Compound; Space group; Functional; Result
MgCdSTe; P3m1; PBE+D3(BJ); "unit cell volume 115.7 Å³; number of atoms in the cell 4"
RbK2NaBr4; P2/m; LDA; unit cell volume (8 atoms) 254.4 Å³
Mn4N5Sc; P3m1; r²SCAN; unit cell volume (Z = 1) 111.1 Å³
ordered La2W0.125Mo0.875O6; Cm; HSE06; "unit cell volume 2326 Å³; number of atoms in the cell 144; volume per atom 16.15 Å³"
AlKO2; Pna21; GGA-PBEsol; "unit cell volume 232.5 Å³; number of atoms in the cell 16; volume per atom 14.53 Å³"
SnO2; I4/mmm; r²SCAN; unit cell volume (Z = 8) 708.5 Å³
Ga3P2Sb; P3m1; GGA-PBEsol; unit cell volume (6 atoms) 136.5 Å³
S4Te3Y4; C2/m; r²SCAN; unit cell volume (22 atoms) 614.3 Å³
Ag7SeTe3; Cm; r²SCAN+rVV10; "unit cell volume 529.8 Å³; number of atoms in the cell 22"
ordered Mg0.5Cd0.5I2; C2/m; r²SCAN+D4; "unit cell volume 430.2 Å³; number of atoms in the cell 12; volume per atom 35.85 Å³"
Lu2O2Sb; I4/mmm; r²SCAN+rVV10; unit cell volume (10 atoms) 181.6 Å³
GeHf6Sn2; P-62m; r²SCAN; "unit cell volume 190.1 Å³; number of formula units Z 1"